Simulation summary

- HfTaTe6Zr (space group P3m1): rev-vdW-DF2 DOS within ~0.2 eV of E_F 0.476 states/eV per atom
- As4MoNb (space group Cm): r2SCAN C11 311 GPa, C12 66.2 GPa, C13 80.0 GPa, C22 199 GPa, C23 112 GPa, C33 247 GPa
- B8Ru6V7 (space group P6/m): r2SCAN avg. Bader charge (V) 1.26 e, avg. Bader charge (Ru) -0.51 e, avg. Bader charge (B) -0.72 e
- Hf2CrAl3 (space group R-3m): r2SCAN modulus of rigidity 98.4 GPa, E 233 GPa, lateral contraction ratio ν 0.19, mass per unit volume 7.93 g/cm³, B 123 GPa, A_U 0.02
- c-BP, uniaxially strained by +2% along [110]: r2SCAN frequency of the lowest Γ-point optical mode (negative values denote imaginary frequencies) 791.6 1/cm, average high-frequency dielectric constant 8.766, orientationally averaged refractive index in the long-wavelength limit 2.961; vs experiment: unstrained BP (F-43m): electronic permittivity 7.8 (300 K), refractive index 3
- GaPt4Si3 (space group Pm): r2SCAN C11 284 GPa, C12 146 GPa, C13 120 GPa, C22 245 GPa, C23 153 GPa, C33 293 GPa
- CrCu2S4 (space group I-42m): r²SCAN+rVV10 and r²SCAN vibrational frequency with the highest IR intensity 477 1/cm, integrated intensity of the strongest infrared absorption band 543 km/mol, sum of infrared (IR) band intensities 774 km/mol, max. polar LO freq. 487 1/cm
- O12Pu3Rb2Sr (space group P-1): r2SCAN magnetic moment 0.11 Bohr magnetons per atom
- WAl12 (space group Im-3), (110) surface, ending in half a plane of Al over 2 Al and 2 Al: r2SCAN E_surf 1.18 J/m2
- Pd7InP2Te2 (space group I4/mmm): r2SCAN C11 173 GPa, C12 118 GPa, C13 78.8 GPa, C33 194 GPa, C44 30.4 GPa, C66 86.4 GPa
- MnTe5Zn4 (space group Cm): HSE06 ion-clamped dielectric constant 7.08, n 2.66, double refraction 0.006, electronic zero-frequency reflectivity R(0) 0.206, electronic dipole polarizability 45.8 Å³ per formula unit
- FeF2·2H2O (space group C2/m): HSE06 calculated band gap E_g 3.84 eV
- As2CaP (space group P-1): r2SCAN E_f -0.70 eV per atom
- La3Co2Sn7 (space group Cmmm): r2SCAN relative change in magnetic moment per unit volumetric strain, (dM/M)/(dV/V) 6.39, B 72.5 GPa
- F7IrYb (space group P21): r2SCAN energy above hull (E_hull) 0.0 meV atom⁻¹, cohesive energy per atom 4.45 eV per atom, mass per unit volume 6.61 g/cm³, DFT+SOC formation energy -2.785 eV per atom
- interface of Hg0.0625Mg0.9375S0.1875Te0.8125 with Zn0.5Hg0.5Te (substrate: Zn0.5Hg0.5Te(001)): HSE06+SOC CBM of Zn0.5Hg0.5Te relative to Hg0.0625Mg0.9375S0.1875Te0.8125 -1.084 eV, calculated bandgap of Hg0.0625Mg0.9375S0.1875Te0.8125 2.761 eV, calculated bandgap of Zn0.5Hg0.5Te 0.709 eV